Calculated properties

We ran HSE on Hf2ZrRu3Co3Al3 [Imm2, orthorhombic] and found that its unit cell volume is 342.6 Å³ and its number of atoms in the cell is 24.
When Cu3InO6 [Cmmm, orthorhombic] is calculated with r2SCAN+U, the unit cell volume (Z = 2) is 208.2 Å³.
We ran r²SCAN on NdPtSn [P-62m] and found that its unit cell volume is 206.9 Å³, its number of atoms in the cell is 9 and its volume per atom is 22.99 Å³.
When Sc2GeSe [Fmmm, orthorhombic] is calculated with GGA-PBEsol, the unit cell volume (Z = 16) is 1285 Å³.
When Li31ZnO(CN2)15(OH) [Cm] is calculated with r2SCAN+rVV10, the unit cell volume (Z = 2) is 1840 Å³ and the volume per atom is 11.50 Å³.
When HgZn4STe4 [F222] is calculated with DFT-LDA, the unit cell volume (40 atoms) is 1043 Å³.
We ran r²SCAN on Mg2Ni5CuB [I4mm, tetragonal] and found that its unit cell volume (18 atoms) is 203.9 Å³.
We ran GGA-PBEsol on ZrWC2 [P4/mmm] and found that its unit cell volume (4 atoms) is 45.02 Å³.
We ran DFT-LDA on ZnO [F-43m] and found that its unit cell volume is 90.41 Å³ and its number of atoms in the cell is 8.
When Ca4As2BrI [R-3m, rhombohedral] is calculated with r2SCAN+rVV10, the unit cell volume (hexagonal axes) is 702.0 Å³, the number of formula units Z is 3 and the volume per atom is 29.25 Å³.
We ran MS1 on WRu [P4/nmm] and found that its unit cell volume is 117.6 Å³ and its number of formula units Z is 4.
When La2TiAlSe6 [P4/mmm] is calculated with MACE-MPA-0 (machine-learned potential), the unit cell volume (10 atoms) is 240.6 Å³.